At the r²SCAN level, Zr2MoP2 (P4/mbm) shows a density of 6.87 g/cm³, an energy above the convex hull of competing phases of 178 meV per atom, a cohesive energy of 5.84 eV/atom and an electronic density of states at the Fermi level N(E_F) of 0.40 per eV per atom.